First-principles data

We ran PBEsol on C2Hf3N4Nb3 (space group Cm, #8) and found that its unit cell volume is 267.5 Å³, its number of atoms in the cell is 24 and its volume per atom is 11.14 Å³.

We ran PET-OMat-S (machine-learned potential) on NbNi2 (space group Immm, #71) and found that its cell volume is 78.98 Å³ and its number of formula units Z is 2.

We ran PBEsol on Fe3Ge (space group Pm-3m) and found that its conventional cell volume is 46.54 Å³ and its number of atoms in the cell is 4.

We ran r2SCAN on MoAl9 (space group P63/m) and found that its conventional cell volume (20 atoms) is 347.4 Å³.

We ran PBEsol on Sc2Se4Ti (space group Cmmm, #65) and found that its conventional cell volume is 295.8 Å³, its number of atoms in the cell is 14 and its volume per atom is 21.13 Å³.

When Mg2VO3 (space group C2/m) is calculated with CHGNet 0.3.0 (machine-learned potential) (remark: doubtful), the unit cell volume (Z = 2) is 119.9 Å³.

We ran r2SCAN on AlHf2 (space group I4/mcm, #140) and found that its unit cell volume (Z = 4) is 243.0 Å³.

When Cs4Ga5Pd (space group I4mm, #107) is calculated with r2SCAN, the cell volume is 640.4 Å³ and the number of atoms in the cell is 20.

We ran HSE06+D3 on defect chalcopyrite cadmium indium telluride and found that its unit cell volume is 469.1 Å³ and its number of formula units Z is 2.

When C3NbTa2 (space group Immm, #71) is calculated with r2SCAN, the conventional cell volume is 133.9 Å³ and the number of formula units Z is 2.

We ran rev-vdW-DF2 on CsCl-type RuSi (space group Pm-3m) and found that its volume of the unit cell is 25.34 Å³ and its number of formula units Z is 1.

We ran r2SCAN on YPtSn (space group P63mc) and found that its unit cell volume (6 atoms) is 133.1 Å³.

When HgTlInSnI4 (space group Cm) is calculated with r2SCAN, the conventional cell volume is 628.6 Å³ and the number of atoms in the cell is 16.

We ran r2SCAN on MnPt2Zn (space group I4/mmm, #139) and found that its unit cell volume (Z = 2) is 115.5 Å³.

When beta-divanadium nitride is calculated with PBEsol, the unit cell volume is 92.45 Å³ and the number of atoms in the cell is 9.

When Ni2Ta3W (space group Fmm2, #42) is calculated with HSE06, the volume of the unit cell (24 atoms) is 360.9 Å³.

We ran r2SCAN on GaOs2V (space group I4/mmm, #139) and found that its cell volume (Z = 8) is 435.5 Å³.

We ran r2SCAN on 2H-zinc(II) sulfide and found that its unit cell volume (4 atoms) is 78.28 Å³ and its volume per atom is 19.57 Å³.

We ran r2SCAN on AgF6InK2 (space group R-3, #148) and found that its conventional cell volume (hexagonal axes, 30 atoms) is 499.8 Å³ and its volume per atom is 16.66 Å³.

When ordered Li2ZnGe0.5Si0.5 (space group P-6m2, #187) is calculated with r2SCAN, the cell volume V is 127.1 Å³, the number of atoms in the cell is 8 and the volume per atom is 15.89 Å³.

We ran PBEsol on CN4Ta2Ti3 (space group Cm, #8) and found that its volume of the unit cell is 203.6 Å³ and its number of formula units Z is 2.

We ran r2SCAN on I2O5 (iodine(V) oxide) (space group P21/c, #14) and found that its unit cell volume (Z = 4) is 439.5 Å³.

We ran PBEsol on Co3Ge2Hf2SiTi (space group Pm, #6) and found that its unit-cell volume is 125.8 Å³, its number of formula units Z is 1 and its volume per atom is 13.98 Å³.

When ordered ScSi0.25Ge0.75 (space group Cm, #8) is calculated with PBEsol, the unit cell volume (16 atoms) is 293.6 Å³ and the volume per atom is 18.35 Å³.